First-principles data

ZrFeRhGa (F-43m); BLYP; lowest optical phonon at the zone centre (negative if imaginary) 161.7 cm⁻¹
Ti4TaCo3 (P4/mmm), +0.8% uniaxial strain along [110]; r2SCAN; lowest optical phonon at the zone centre (negative if imaginary) 68.25 cm⁻¹
Pb2HgSnSe4 (R-3m); PBEsol; lowest optical phonon at the zone centre (negative if imaginary) 40.17 cm⁻¹
La2NiZn (Amm2, no. 38), (001) biaxial strain, ε = +1.5%; PET-OMat-S (machine-learned potential); lowest optical phonon at the zone centre (negative if imaginary) 52.29 cm⁻¹
AlAs2GaIn2Sb2 (Pm, no. 6); r2SCAN; lowest optical phonon at the zone centre (negative if imaginary) 45.01 cm⁻¹
PdRhIn2 (Fm-3m); PET-OMat-S (machine-learned potential); lowest optical phonon at the zone centre (negative if imaginary) 90.40 cm⁻¹
As2In5Sb3 (R-3m, no. 166); r2SCAN; lowest optical phonon at the zone centre (negative if imaginary) 38.04 cm⁻¹
orthorhombic zinc silicon nitride (Pna2_1, no. 33), shear strain of +3.6% between the [001] and [100] directions; PBEsol; lowest optical phonon at the zone centre (negative if imaginary) 140.8 cm⁻¹; mean electronic relative permittivity 5.208; long-wavelength refractive index (mean over directions) 2.282 [experiment: ZnSiN2 (Pna21): refractive index 2.205 (film, at 676.4 nm, along c, TE max guided mode, assumed to be n_z)]